Calculated properties

DFT-PBEsol predicts that Mg2CdHg2Te5 [C222] has a volume of the conventional unit cell of 1358 Å³, a number of atoms in the cell of 40 and a volume per atom of 33.95 Å³.

DFT-PBEsol predicts that Pb<sub>2</sub>SnSeTe<sub>2</sub> [Cm, No. 8] has a unit-cell volume (12 atoms) of 370.8 Å³.

PBE+D3(BJ) gives CdCl2-type NiI2 [R-3m] (remark: not the ground state) a volume of the unit cell (hexagonal axes) of 255.3 Å³, a number of formula units Z of 3 and a volume per atom of 28.37 Å³.

r2SCAN+D3(BJ) gives H<sub>3</sub>S<sub>2</sub> [P1, No. 1] a unit cell volume of 150.2 Å³ and a number of formula units Z of 2.

PET-OMat-S (machine-learned potential) predicts that LiCuS [P-6m2, No. 187] has a volume of the unit cell of 46.72 Å³, a number of formula units Z of 1 and a volume per atom of 15.57 Å³.

PET-OMat-S (machine-learned potential) gives NbTa<sub>2</sub>VC<sub>3</sub> [R3m, No. 160] a unit cell volume (hexagonal axes) of 249.9 Å³ and a number of formula units Z of 3.

DFT (LDA) predicts that AgInSb<sub>2</sub> [P-6m2, No. 187] has a cell volume of 202.8 Å³, a number of formula units Z of 2 and a volume per atom of 25.35 Å³.

MACE-MPA-0 (machine-learned potential) predicts that Sr2NbPbO6 [P4/mmm] has a unit cell volume of 155.1 Å³, a number of atoms in the cell of 10 and a volume per atom of 15.51 Å³.